r2SCAN+rVV10 predicts that Co4P4SeS3 in R3, #146 has a cell volume (hexagonal axes) of 482.1 Å³ and a number of formula units Z of 3.
DFT (PBEsol) gives ScZr2N2 in Immm, #71 a cell volume of 141.4 Å³ and a number of formula units Z of 2.